Task: estimate the MACE-MPA-0 (machine-learned potential) result for SnZrBa2O6 (#123).
Answer: ΔHf -2.9 eV/atom

Q: What does r2SCAN give for Rh7Sc4Ge6 (#229)?
A: The ΔHf is -1.0 eV/atom.

Task: estimate the r2SCAN result for Y2ON (I41/amd).
Answer: ΔHf -2.6 eV/atom

Task: estimate the r2SCAN result for MoP (#187).
Answer: ΔHf -0.7 eV/atom

Q: What does HSE06+D3 give for PtSBr (#12)?
A: The ΔHf is -0.3 eV/atom.

Task: estimate the rev-vdW-DF2 result for ZrRuNb2N4 (P-6m2) (remark: doubtful: it includes the strain energy of another functional's geometry).
Answer: ΔHf -0.8 eV/atom

Q: What does r2SCAN give for LiB3O5 (I-42d)?
A: The ΔHf is -2.6 eV/atom.
When LiB3O5 (orthorhombic, Pna21) is measured, the formation enthalpy is -2335.9 kJ/mol (298 K).

Q: What does r2SCAN give for NiSi3As (#164)?
A: The ΔHf is -0.2 eV/atom.

Q: What does r2SCAN give for AlMg2Na5F12 (#146)?
A: The ΔHf is -3.4 eV/atom.

Q: What does r2SCAN give for WNbSc2CN3 (#156)?
A: The ΔHf is -1.4 eV/atom.

Q: What does r2SCAN give for Al6Ni11La2 (#166)?
A: The ΔHf is -0.5 eV/atom.

Q: What does PBE give for SrIr2Si2 (I4/mmm)?
A: The ΔHf is -0.9 eV/atom.

Task: estimate the r2SCAN result for FeW3B4 (#25).
Answer: ΔHf -0.3 eV/atom

Task: estimate the r2SCAN result for corderoite (Hg3S2Cl2) (I213).
Answer: ΔHf -0.5 eV/atom

Task: estimate the r2SCAN result for AuNa4K (#123).
Answer: ΔHf -0.1 eV/atom

Task: estimate the r2SCAN+rVV10 result for LuBi(PO4)2 (I-4m2).
Answer: ΔHf -2.7 eV/atom

Q: What does r2SCAN give for SnZr5 (#189)?
A: The ΔHf is -0.2 eV/atom.

Q: What does r2SCAN give for BiSnNa (#186) (spin-paired calculation)?
A: The ΔHf is -0.2 eV/atom.

Task: estimate the r2SCAN+rVV10 result for GdOCl (#59).
Answer: ΔHf -3.3 eV/atom
In the lab, GdOCl (tetragonal, P4/nmm) shows a formation enthalpy of -983.7 kJ/mol (298 K).

Task: estimate the r2SCAN result for Cu2La2O5 (#84).
Answer: ΔHf -2.4 eV/atom

Task: estimate the r2SCAN+rVV10 result for Cs3Zr4Se8 (R-3m).
Answer: ΔHf -1.6 eV/atom

Task: estimate the r2SCAN result for Cr2MnSbTe2 (#164).
Answer: ΔHf -0.3 eV/atom

Q: What does r2SCAN+rVV10 give for ZnCa (#63)?
A: The ΔHf is -0.2 eV/atom.

Task: estimate the PBE result for Al4TiZr2Si3 (#38).
Answer: ΔHf -0.5 eV/atom